| formula | space group | theory | remark | result |
|---|---|---|---|---|
| V5Hg3O14 | P31m, #157 | PBE+U | another spin order may be lower | magnetic moment per formula unit 0.51 μB |
| Be4AgLi | F-43m, #216 | r2SCAN meta-GGA | - | total magnetic moment 0.00 μB per formula unit |
| Nb2SiC | P63/mmc, #194 | r2SCAN meta-GGA | - | total magnetic moment 0.00 μB/formula unit |
| MnCN2 | Fdd2 | HSE06 hybrid DFT | - | net magnetic moment 0.00 μB per formula unit |
| TaFe2Ge | Fm-3m, #225 | PBEsol+SOC | other calculations of this phase find no net moment | magnetic moment 1.00 μB per formula unit |
| Sc31Sr16SbO64 | Cm, #8 | r2SCAN meta-GGA | - | net magnetic moment 0.00 μB/formula unit |
| SnTiS3 | Pnma, #62 | HSE06+D3 | - | magnetic moment per formula unit 0.00 μB |
| V2Mg2CuO8 | P21/c, #14 | r2SCAN+U | the magnetic order is undecided | net magnetic moment per formula unit 1.00 μB |